When monoclinic C₁₄H₁₅NO₄ (C2/c) is calculated with r2SCAN+rVV10, the volume is 8.9 Å³ per atom. When tetragonal Ni₉ZnSi₂ (P4/mmm) is calculated with DFT-r2SCAN, the field gradient Vzz (Zn) is 0.53 ×10²¹ V/m², the field gradient's asymmetry (Zn) is 0.00, the quadrupole coupling size (Zn) is 1.55 MHz, the highest NQR line (Zn) is 0.465 MHz, the field gradient Vzz (Si) is -0.16 ×10²¹ V/m² and the field gradient's asymmetry (Si) is 0.00. We ran TPSS on HfAg5 (P4/mmm) and found that its density of states within about 0.2 eV of the Fermi level is 0.527 states/eV per atom. We ran r2SCAN+rVV10 on Rb2Cu2USe4 (C2/m) and found that its volume is 25.9 Å³ per atom. When orthorhombic Ti₂SiGe (Cmmm) is calculated with HSE12, the calculated band gap is 0.00 eV. When orthorhombic SrB₂Se₆ (Cmc2₁) is calculated with r2SCAN+rVV10 and r2SCAN, the elastic constant (C44) is 7.0 GPa, the elastic constant (C55) is 5.1 GPa and the elastic constant (C66) is 29.8 GPa. When tetragonal ScTiCu₄Zn₂ (P4/mmm) is calculated with DFT-r2SCAN, the width of hyperbolic range is 0.00 eV and the mean interband ε2 from 800 to 2500 nm is 35. We ran DFT-r2SCAN on monoclinic Ta₄BSe₅ (C2/m) and found that its mean interband ε2 from 800 to 2500 nm is 8.1. We ran DFT-HSE06 on trigonal BaCaZn₂Ga₂ (P3̄m1) (remark: without LO-TO splitting) and found that its top optical phonon is 213 cm⁻¹. We ran r2SCAN+U on MnTi2O5 (Cmcm) and found that its elastic constant (C44) is 72.4 GPa, its elastic constant (C55) is 66.2 GPa and its elastic constant (C66) is 47.7 GPa. We ran DFT-r2SCAN on hexagonal BiTa₃S₆ (P6₃/mcm) and found that its shear modulus is 53 GPa and its Young's modulus is 130 GPa. We ran DFT-r2SCAN on orthorhombic CaNi₆In₆ (Immm) and found that its magnetisation is 0.032 T and its spin polarisation at Fermi level is 17 %. We ran r2SCAN+rVV10 and r2SCAN on monoclinic Ag₂CdSiTe₃S (Cm) (remark: signs depend on the cell's orientation) and found that its piezoelectric stress coefficient (e11) is 0.11 C/m², its piezoelectric stress coefficient (e12) is -0.03 C/m², its piezoelectric stress coefficient (e13) is 0.01 C/m², its piezoelectric stress coefficient (e15) is -0.18 C/m², its piezoelectric stress coefficient (e24) is 0.14 C/m² and its piezoelectric stress coefficient (e26) is 0.04 C/m². We ran the study of a defect (r2SCAN, against HSE06's band edges) on a Sc_Si center in monoclinic Cu₂ZnSiTe₂Se₂ (C2) and found that its defect's formation energy in mid-gap, under the growth that favours it is 1.16 eV. We ran optB88-vdW on monoclinic RbKCaSnO₄ (P2/m) and found that its mean electron mass is 0.33 electron masses. When trigonal BaCaCr₂O₈ (P3̄m1) is calculated with DFT-HSE06, the calculated band gap is 4.19 eV. When Ca2MgNi4As3 (P-4m2) is calculated with DFT-r2SCAN, the reflectance (450 nm) is 37 %, the reflectance (550 nm) is 48 %, the reflectance (633 nm) is 55 % and the reflectance (650 nm) is 56 %. We ran PET-OMat-S (machine-learned potential) on tetragonal Cu₂ZnPbSe₄ (I4̄) (at 2 GPa) (remark: without LO-TO splitting) and found that its top optical phonon is 211 cm⁻¹. When orthorhombic InAlPSb (Pmm2) (on the lattice of InGaPSb) is calculated with DFT-PBEsol (remark: without LO-TO splitting), the top optical phonon is 379 cm⁻¹. When cubic Sc₇S₈ (Fm3̄m) (spin-orbit: if heavy) is calculated with r2SCAN with the coupling to phonons, the Sommerfeld coefficient γ in r2SCAN, with any correction for spin-orbit coupling is 18.93 mJ/(mol K²). When the (0001) surface of Mg2PtSn (P63/mmc) (4.2 Å film) is calculated with DFT (LDA) (remark: doubtful: it includes the strain energy of another functional's geometry), the surface energy is 1.06 J/m². When zircon-type holmium phosphate is calculated with DFT-r2SCAN, the electron mass (in the ab plane) is 1.4 m_e and the electron mass (along c) is 1.9 m_e. We ran r2SCAN+rVV10 on C14H6N4O7 (P21) and found that its electrons per atom (filled shells, N 2p) is 2.5 and its band centre from the valence band top (filled shells, N 2p) is -5.61 eV. We ran DFT-r2SCAN on monoclinic InGaSe₂ (Cm) and found that its volume is 27.5 Å³ per atom. We ran DFT-r2SCAN on monoclinic Zr₂TaC₂ (C2/c) and found that its rms displacement at 298 K (C, a) is 0.060 Å, its rms displacement at 298 K (C, b) is 0.065 Å and its rms displacement at 298 K (C, c) is 0.060 Å. We ran r2SCAN+U on Tutton's salt Cs₂Ni(SO₄)₂·6H₂O and found that its energy above hull is 0.0 meV/atom and its density is 2.90 g/cm³. When hexagonal MgZrCu (P6̄2m) is calculated with DFT-r2SCAN, the electrons per atom (filled shells, Zr 4d) is 3.4, the band centre from the Fermi level (filled shells, Zr 4d) is -1.55 eV, the electrons per atom (filled shells, Cu 3d) is 9.7 and the band centre from the Fermi level (filled shells, Cu 3d) is -3.36 eV. When Sr2CrOsO6 (P-3m1) is calculated with r2SCAN+U, the volume is 12.3 Å³ per atom. We ran r2SCAN+rVV10 on the beryllium selenide (110) (F4̄3m)/lanthanum yttrium oxide (001) (Pnma) interface and found that its work of separation is 1.61 J/m², its shortest distance across is 1.56 Å and its interface dipole is 3.41 eV. We ran DFT-r2SCAN on trigonal Y₂Ni₁₂P₇ (P3̄) and found that its states at the Fermi level per eV per atom of its element (Y 4d) is 0.46, its states at the Fermi level per eV per atom of its element (Ni 3d) is 0.58 and its states at the Fermi level per eV per atom of its element (P 3p) is 0.31. When monoclinic calcium peroxide (C2/c) (+2% uniaxial strain along [010]) is calculated with DFT-r2SCAN, the longest distance from O to its first shell of neighbours is 1.490 Å and the mean transverse strain is -0.556 %. When AuInS2 (Pnma) is calculated with r2SCAN+rVV10, the energy above hull is 86 meV/atom, the cohesive energy is 3.58 eV/atom, the density is 6.44 g/cm³ and the formation energy with spin-orbit coupling is -0.410 eV/atom.